Computed values

With r2SCAN+U, we obtain for α-NaVO2 a volume of the unit cell (hexagonal axes, 12 atoms) of 125.4 Å³.
Calculations on MgZrRuCu in P4mm with GGA-PBEsol yield a volume of the unit cell (4 atoms) of 64.81 Å³.
With DFT-LDA, we obtain for Ru3ZrN4 in C2/m a volume of the unit cell (16 atoms) of 158.3 Å³.
Calculations on W7Mo in #200 with GGA-PBEsol yield a volume of the unit cell of 127.1 Å³ and a number of formula units Z of 1.
Calculations on Ba2Ac4CoIn2 in Immm with r2SCAN meta-GGA yield a volume of the unit cell (Z = 4) of 1397 Å³ and a volume per atom of 38.80 Å³.
With r2SCAN meta-GGA, we obtain for VSi in #166 a volume of the unit cell (hexagonal axes) of 87.78 Å³ and a number of formula units Z of 3.
Calculations on NaCoF4 in P1 with r2SCAN+U yield a volume of the unit cell (Z = 3) of 229.1 Å³.
Calculations on Rb2MoO4 in Pnma with GGA-PBEsol yield a volume of the unit cell (28 atoms) of 572.0 Å³ and a volume per atom of 20.43 Å³.
With GGA-PBEsol, we obtain for Ti6Nb4CoPd in I4/mmm a volume of the unit cell of 379.7 Å³ and a number of atoms in the cell of 24.
Calculations on BaAg2SiS2Te2 in #5 with PBEsol+D3 yield a volume of the unit cell (Z = 2) of 395.9 Å³ and a volume per atom of 24.75 Å³.
With r2SCAN+rVV10, we obtain for ZrWMoO7 in #2 a volume of the unit cell (Z = 4) of 471.2 Å³.
Calculations on Co5PtNi2 in #139 with PET-OMat-S (machine-learned potential) yield a volume of the unit cell (16 atoms) of 185.1 Å³.
Calculations on MgLaCo2P2 in #164 with DFT-LDA yield a volume of the unit cell (6 atoms) of 89.72 Å³.
With GGA-PBEsol, we obtain for OsSbS in P21/c a volume of the unit cell (12 atoms) of 220.3 Å³.
Calculations on L12 Ni3Pd in Pm-3m with WC yield a volume of the unit cell of 46.34 Å³ and a number of formula units Z of 1.
With GGA-PBEsol, we obtain for Pd2CoNiGe2 in #187 a volume of the unit cell (6 atoms) of 77.65 Å³ and a volume per atom of 12.94 Å³.
With SevenNet-l3i5 (machine-learned potential), we obtain for Ca3AlO4F in #140 a volume of the unit cell of 450.8 Å³ and a number of atoms in the cell of 36.
Calculations on Fe3TaSe5 in #2 with r2SCAN+rVV10 yield a volume of the unit cell of 772.6 Å³, a number of formula units Z of 4 and a volume per atom of 21.46 Å³.
Calculations on ScPt2Sn in Cmcm with MACE-MPA-0 (machine-learned potential) yield a volume of the unit cell of 302.5 Å³, a number of formula units Z of 4 and a volume per atom of 18.90 Å³.
With r2SCAN meta-GGA, we obtain for TiNbMoGe in #99 a volume of the unit cell (4 atoms) of 64.36 Å³.
Calculations on Y5Mn3Sb8 in #166 with r2SCAN meta-GGA yield a volume of the unit cell (hexagonal axes) of 1322 Å³ and a number of atoms in the cell of 48.
With PET-OMat-S (machine-learned potential), we obtain for GaB3SbP3 in #160 a volume of the unit cell (hexagonal axes) of 370.0 Å³ and a number of formula units Z of 3.
With GGA-PBEsol, we obtain for LaB6 in #221 a volume of the unit cell of 70.49 Å³, a number of atoms in the cell of 7 and a volume per atom of 10.07 Å³.
Calculations on Ti4C3Si in P63/mmc with r2SCAN meta-GGA yield a volume of the unit cell (Z = 2) of 184.8 Å³.